DFT results

compound	space group	functional	remark	ΔE_mix vs. I4/mmm Au3Mg4 and I4/mmm Au3Cu4 [meV per atom]
Au6MgCu7	#38	PET-MAD-S 1.6 (machine-learned potential)	doubtful: the cell and its end members may not have kept one structure	4.935